Computed values

At the r²SCAN+rVV10 shifted to the HSE06 gap level, C6H13FO5 (P21) shows a refractive index at 589 nm approximately along c* of 1.55, a n (λ = 589 nm, E at 6° to a) of 1.57 and an index of refraction along b at a wavelength of 589 nm of 1.58.

According to r²SCAN+rVV10 shifted to the HSE06 gap, Sn$_2$Se$_3$S (#2) has a refractive index at 589 nm normal to the bc plane of 3.04, a refractive index at 22° from [001] at a wavelength of 589 nm of 3.23 and a refractive index for 589 nm light polarised at an angle of 8° to the b-axis of 3.25.

At the r²SCAN+U shifted to the HSE06 gap level, RbGaVF$_6$ (#149) shows an index of refraction at 589 nm for light polarized perpendicular to the c-axis of 1.43 and a refractive index n in the crystallographic c direction at λ = 589 nm of 1.42.

According to r²SCAN+rVV10 shifted to the HSE06 gap, NpPuO$_6$ (#2) has a refractive index at 40° from [001] at a wavelength of 589 nm of 2.32, a n (λ = 589 nm, E at 22° to a) of 2.63 and a refractive index at 50° from [001] at a wavelength of 589 nm of 2.75.

According to r²SCAN shifted to the HSE06 gap, Rb$_2$F$_{13}$ (#2) has a refractive index at 10° from [001] at a wavelength of 589 nm of 1.39, a n (λ = 589 nm, E at 35° to a) of 1.56 and a refractive index for 589 nm light polarised at an angle of 20° to the b-axis of 1.89.

According to r²SCAN shifted to the HSE06 gap, K$_2$NaCo(CN)$_6$ (#14) has an index of refraction along b at a wavelength of 589 nm of 1.62, a refractive index at 10° from [001] at a wavelength of 589 nm of 1.62 and a refractive index (589 nm, nearly ⊥ bc plane) of 1.64.

According to r²SCAN shifted to the HSE06 gap, K$_2$LiVO$_4$ (#36) has a n (E ∥ a, λ = 589 nm) of 1.76, an index of refraction along b at a wavelength of 589 nm of 1.77 and a refractive index n in the crystallographic c direction at λ = 589 nm of 1.77.

According to r²SCAN shifted to the HSE06 gap, Fr$_2$BeH$_4$ (#62) has a n (E ∥ a, λ = 589 nm) of 1.79, an index of refraction along b at a wavelength of 589 nm of 1.79 and a refractive index n in the crystallographic c direction at λ = 589 nm of 1.80.

According to r²SCAN+U shifted to the HSE06 gap, RbK2VF5 (#71) has a n (E ∥ a, λ = 589 nm) of 1.47, an index of refraction along b at a wavelength of 589 nm of 1.46 and a refractive index n in the crystallographic c direction at λ = 589 nm of 1.47.